Crystal; Symmetry; Functional; Remark; Result
BV; I41/amd; r2SCAN meta-GGA; -; "volume of the unit cell 143.4 Å³; number of formula units Z 8"
CuInSn6; R-3; r2SCAN meta-GGA; doubtful: it relaxed to a cell whose proportions differ from the given one's by over 8%; "volume of the unit cell (hexagonal axes) 628.6 Å³; number of atoms in the cell 24"
GeSi3; P-4m2; PET-MAD-S 1.6 (machine-learned potential); -; "volume of the unit cell 83.01 Å³; number of formula units Z 1"
Cu2MnNi; P4/mmm; BEEF-vdW; -; "volume of the unit cell (4 atoms) 49.95 Å³; volume per atom 12.49 Å³"
P2Ru2Sr; I4/mmm; r2SCAN meta-GGA; -; volume of the unit cell (Z = 2) 184.4 Å³
L11 CuNi; -; DFT (PBE); -; "volume of the unit cell (hexagonal axes) 67.99 Å³; number of atoms in the cell 6"
As4In5N; I4/mmm; GFN1-xTB (tight binding); -; "volume of the unit cell 361.6 Å³; number of atoms in the cell 20"
I2O4Sr; Ccce; r²SCAN+rVV10; -; "volume of the unit cell 524.9 Å³; number of atoms in the cell 28"